Simulation summary

We ran PBEsol+SOC on Al1 Cs2 Te4 V1 in C2 (remark: doubtful: it includes the strain energy of another functional's geometry) and found that its excess enthalpy over a mechanical mixture of C2/c CsVTe2 and C2/c CsAlTe2 is 36.17 meV atom⁻¹.